Crystal  Space group  Functional  Result
intermetallic Ti3NiRh2Ga3  P-62m, #189  r²SCAN  3d-projected electron count per Ti site in the occupied bands 2.8; occupied Ti 3d band centre relative to EF -2.13 eV; 3d-projected electron count per Ni site in the occupied bands 8.8; occupied Ni 3d band centre relative to EF -2.21 eV; 4d-projected electron count per Rh site in the occupied bands 8.3; occupied Rh 4d band centre relative to EF -3.26 eV
intermetallic MgNbRh2  I4/mmm, #139  r²SCAN  4d-projected electron count per Nb site in the occupied bands 4.2; occupied Nb 4d band centre relative to EF -3.29 eV; 4d-projected electron count per Rh site in the occupied bands 8.4; occupied Rh 4d band centre relative to EF -3.24 eV
C19H30I2N5Rh  P1, #1  r²SCAN+rVV10  2p-projected electron count per N site in the occupied bands 3.2; normalized first moment of the occupied N 2p projected density of states about the VBM -5.83 eV; 1s-projected electron count per H site in the occupied bands 0.7; normalized first moment of the occupied H 1s projected density of states about the VBM -5.67 eV; 4d-projected electron count per Rh site in the occupied bands 7.8; normalized first moment of the occupied Rh 4d projected density of states about the VBM -1.99 eV
Ti4GaSn  C2/m  r²SCAN  5s-projected electron count per Sn site in the occupied bands 1.3; occupied Sn 5s band centre relative to EF -8.16 eV; 5p-projected electron count per Sn site in the occupied bands 3.1; occupied Sn 5p band centre relative to EF -3.15 eV